Calculated properties

| crystal | space group | case | functional | remark | cleavage energy [J/m²] |
|---|---|---|---|---|---|
| Sc2Se3 | R-3m | sheet, 2 layers | r²SCAN+D3(BJ) | - | 0.3 |
| Hf1 Te4 Ti1 | P2/m | two-dimensional crystal, 3-layer | optB88-vdW | - | 0.4 |
| Ti2PdS6 | P-1 | sheet, 1 layer | rVV10 | - | 0.4 |
| I6 Na2 Tc1 | R3̄ | two-dimensional crystal, 3-layer | vdW-DF3-opt1 | - | 0.2 |
| GeSSe | P21/c | sheet, 1 layer | r²SCAN+D3(BJ) | - | 0.3 |
| Hf4 S1 Se9 Ti1 | Cm | two-dimensional crystal, thickness 1 layer | rVV10 | doubtful: differences from other cells or methods may come from unequal k-meshes, smearings or other settings | 0.4 |
| AsSeCl | P63mc | sheet, 1 layer | r²SCAN+D3(BJ) | - | 0.3 |
| Bi1 Sb3 Se4 Te2 | Cm | two-dimensional crystal, 2-layer | PET-OMat-S+D3(BJ) (machine-learned potential) | - | 0.4 |
| copper(II) tetracyanoborate | C2/m | two-dimensional crystal, 2-layer | r²SCAN+D3(BJ) | - | 0.4 |
| Nb1 S8 Zr3 | R3̄m | two-dimensional crystal, thickness 1 layer | rVV10 | - | 0.4 |
| In1 S1 Sb1 | C2/m | two-dimensional crystal, 4-layer | LDA | - | 0.2 |
| tritin tetroxide | P2₁/c | two-dimensional crystal, 2-layer | PET-OMAD-S+D3(BJ) (machine-learned potential) | - | 0.7 |
| S10 Sn4 Zr1 | C2/m | two-dimensional crystal, thickness 1 layer | PET-OMAD-S+D3(BJ) (machine-learned potential) | - | 0.5 |
| F1 Ga1 S1 | Pnnm | two-dimensional crystal, thickness 1 layer | HSE06+D3 | - | 0.3 |
| InSbTe2 | P21/m | sheet, 2 layers | r²SCAN+rVV10 | - | 0.5 |